First-principles data

Crystal  Symmetry  Case  Functional  Remark  Transition level above valence band (+2/+1) [eV]  Transition level below conduction band (+2/+1) [eV]  Transition level above valence band (+1/0) [eV]  Transition level below conduction band (+1/0) [eV]
1T-SnSe₂  #164  vacancy on the Se sublattice (V(Se))  r2SCAN+rVV10 with HSE06 band edges  further charges may be stable  0.81  0.49  0.85  0.45